Computed values

Crystal	Space group	Theory	Lightness (L*)	CIELAB a*	b*	CIE 1976 a,b chroma
Mg$_7$In$_4$Sn	No. 164	r2SCAN	92	2	-2	3
Sc$_4$Ni$_2$AlGe$_4$	No. 12	r2SCAN	76	-1	3	3
CaPt$_3$Sn$_2$	No. 191	r2SCAN	78	5	6	8
Y$_8$S$_7$	No. 225	r2SCAN	82	2	14	14
TiNiPtGa	No. 119	r2SCAN	79	-3	5	6
FeNi	No. 141	r2SCAN	84	0.00	5	5
LaNiGa	Pnma	r2SCAN	78	-1	0.00	1
Mg7Ag	Fm-3m	r2SCAN	95	0.00	-1	1
Ni$_{10}$GeB$_3$	No. 225	r2SCAN	79	0.00	8	8
Sc$_5$Mg$_4$Hf	No. 123	r2SCAN	79	2	2	3
CoNi$_3$Cu	No. 160	r2SCAN	85	1	2	2
Y$_2$Ag$_2$Sn$_3$	No. 63	r2SCAN	78	2	-2	3
YPd$_4$In	No. 216	r2SCAN	82	-7	10	12
MgZnGe	No. 62	r2SCAN	81	0.00	-6	6
Sc$_3$Au$_2$Zn	No. 123	r2SCAN	69	7	6	9
Pt3Sn2Ge2	C2/m	r2SCAN	79	1	2	2